{"compound": "PbGeS3", "space_group": "P21/c, monoclinic", "method": "r²SCAN+rVV10", "out-of-plane distance between a layer's outermost nuclei [angstrom]": 7.26, "interlayer d-spacing of the bulk [angstrom]": 6.99, "closest interlayer contact distance [angstrom]": 3.45}
{"compound": "Ba2Ni2Ge", "space_group": "R-3m, rhombohedral", "method": "r²SCAN+rVV10", "out-of-plane distance between a layer's outermost nuclei [angstrom]": 5.11, "strain ε of the layer when freed from the bulk [%]": 0.5, "interlayer d-spacing of the bulk [angstrom]": 9.20, "closest interlayer contact distance [angstrom]": 3.99}
{"compound": "calcium D-gluconate", "space_group": "C2, monoclinic", "method": "r²SCAN+rVV10", "out-of-plane distance between a layer's outermost nuclei [angstrom]": 8.18, "interlayer d-spacing of the bulk [angstrom]": 8.84, "closest interlayer contact distance [angstrom]": 1.84}